PBE+D3(BJ) predicts that K2Te (space group Fm-3m) has a cell volume V of 536.4 Å³, a number of formula units Z of 4 and a volume per atom of 44.70 Å³.
GGA-PBEsol gives α-Co (space group P6₃/mmc, No. 194) a cell volume V of 20.64 Å³ and a number of atoms in the cell of 2.